Computed values

Task: estimate the HSE12 result for ZnPdAgSi2 [C2, no. 5].
Answer: volume of the unit cell (Z = 2) 168.9 Å³

Q: What does r2SCAN+rVV10 give for Al5GaZn3Se10S2 [C2, no. 5]?
A: The volume of the unit cell (42 atoms) is 975.2 Å³ and the volume per atom is 23.22 Å³.

Q: What does r2SCAN give for AuMg5Ca [Cmcm, no. 63]?
A: The volume of the unit cell is 651.8 Å³, the number of formula units Z is 4 and the volume per atom is 23.28 Å³.

Task: estimate the SevenNet-l3i5 (machine-learned potential) result for Bi2NiCu2Ag3 [R3m, no. 160].
Answer: volume of the unit cell (hexagonal axes) 445.4 Å³ and number of atoms in the cell 24

Q: What does PBE give for Zr2TiAl4Si3 [Cmmm]?
A: The volume of the unit cell is 334.4 Å³ and the number of formula units Z is 2.

Q: What does r2SCAN+rVV10 give for Dy2SbSe [Pmmn, no. 59]?
A: The volume of the unit cell is 209.8 Å³ and the number of atoms in the cell is 8.

Task: estimate the SevenNet-0 (machine-learned potential) result for Mn2WGe [P4/mmm, no. 123] (remark: doubtful: it relaxed to a cell whose proportions differ from the given one's by over 8%).
Answer: volume of the unit cell 52.73 Å³ and number of atoms in the cell 4

Q: What does r2SCAN give for PdHfSi [F-43m, no. 216]?
A: The volume of the unit cell (Z = 4) is 219.3 Å³.